Computed values

crystal	space group	system	theory	remark	result	expt.
BaAg2SnSe4	I222	Al on Sn's site, in the growth that favours it most	r²SCAN+rVV10 with HSE06 band edges	Its formation energy is below zero at every Fermi level, so either the crystal takes up this defect in bulk, or a competing phase that would limit it isn't listed	formation energy with the Fermi level at midgap -0.56 eV	-
Sc8CP3Te4	R-3m	-	r2SCAN meta-GGA	-	optical absorption per unit volume of a small spherical particle in water between 400 and 700 nm 10 μm²/μm³; optical absorption per unit volume of a small spherical particle in water between 700 and 1350 nm 6.9 μm²/μm³	-
RbHoS2	R-3m	-	r²SCAN+rVV10	-	isochoric specific heat capacity (298 K) 0.299 J/(g K)	-
AlB3P2As2	P3m1	+1% biaxial strain in the (0001) plane	PET-OMat-S (machine-learned potential)	-	lowest Γ-point phonon frequency excluding acoustic modes (imaginary reported as negative) 74.65 cm⁻¹	-
hexagonal Sr(10-10) on a cubic InP(111)A substrate, lattice match 2	-	-	r²SCAN+rVV10 with HSE06 band edges	this method failed a lab check: a barrier's change between two metals on one substrate	Schottky barrier to the conduction band 0.486 eV; Schottky barrier to the valence band 0.896 eV	-
hexagonal PtSn(10-10) on cubic CaF2(111)	-	-	r²SCAN+rVV10	-	shortest interfacial contact distance 2.46 angstrom; interfacial dipole shift 0.779 eV	-
SbAs3Se6	Pmc2_1	-	rev-vdW-DF2	-	formation energy per atom -0.1 eV per atom	-
La4CoBi	C2/m	-	r2SCAN meta-GGA	-	volume 31 Å^3/atom	-
Ta5Al3	C2/m	-	r2SCAN meta-GGA	-	ρλ product along the least favorable axis 29.3 ×10⁻¹⁶ Ω m²	-
CrMn2Pt	P4/mmm	-	r2SCAN meta-GGA	-	volume 14 Å^3/atom	-
Zn3Ga13	Cm	-	r2SCAN meta-GGA	-	ρλ product along the least favorable axis 9.01 ×10⁻¹⁶ Ω m²	-
Y3Pt5	Cmcm	-	r2SCAN meta-GGA	-	spectral reflectance R(λ) at 450 nm 51 %; spectral reflectance R(λ) at 550 nm 56 %; spectral reflectance R(λ) at 633 nm 57 %; spectral reflectance R(λ) at 650 nm 57 %	-
Sr2Rh4Bi3	Cmce	-	r2SCAN meta-GGA	-	bare Drude plasma energy 2.76 eV; minimum unscreened ħω_p over polarizations 2.43 eV; first (lowest) plasmon energy 13.12 eV; localized surface plasmon resonance quality factor −ε_1/ε_2 at 633 nm 0.20; solar absorptance α_s (opaque) 43 %; light transmittance τ_v of a 10 nm layer 35 %	-
nickel monosilicide	Pmmn	fixed NiAl cell	r²SCAN+SOC	-	average DOS within approximately ±0.2 eV of the Fermi level 0.257 states/eV per atom; Fermi-surface average of v_F 4.459 10⁵ m/s	-
cotunnite-type calcium fluoride	-	Sc dopant on a Ca site (ScCa), 1/8 substitution	r²SCAN+D3(BJ)-ATM	-	calculated largest energy gap near the Fermi level 7.095 eV; calculated E_gap (HOMO-LUMO) 0.888 eV	undoped CaF2 (Fm-3m): band gap = 12.0 eV (approximate value)
V2Pt3Zn	P4/mmm	+1.5% uniaxial deformation along [001], cell otherwise fixed	GGA-PBEsol	-	lowest Γ-point phonon frequency excluding acoustic modes (imaginary reported as negative) 62.67 cm⁻¹	-